Calculated properties

TaMnNiPt (Pmmm) by r²SCAN => electric field gradient V_zz at Ta -3.96 ×10²¹ V/m², magnitude of the Ta quadrupole coupling constant 303 MHz, highest ν_NQR(Ta) 64.0 MHz, electric field gradient V_zz at Mn -2.01 ×10²¹ V/m², Mn-site field-gradient asymmetry parameter 0.91
SrNi5Sn3 (Cmcm) by r²SCAN => electric field gradient V_zz at Sr 1.18 ×10²¹ V/m², Sr-site field-gradient asymmetry parameter 0.86, magnitude of the Sr quadrupole coupling constant 8.67 MHz, highest ν_NQR(Sr) 1.35 MHz